First-principles data

Task: estimate the DFT (r2SCAN) result for SrP2O6 (P21/c) (at 600 K).
Answer: κL along a in a single 100 nm grain 1.7 W/mK, lattice thermal conductivity along the b axis within a single 100 nm grain 0.85 W/mK and c-axis lattice thermal conductivity of a single 100 nm grain 0.87 W/mK